DFT results

| Formula | Space group | Theory | Result |
|---|---|---|---|
| YMg2Ge | P4/mmm | r²SCAN | Y-4d N(EF) per eV per Y atom 0.73; Ge-4s N(EF) per eV per Ge atom 0.016; Ge-4p N(EF) per eV per Ge atom 0.15 |
| monoclinic K3Po2 | C2/c, #15 | r2SCAN+rVV10 | Po-6p N(EF) per eV per Po atom 0.22 |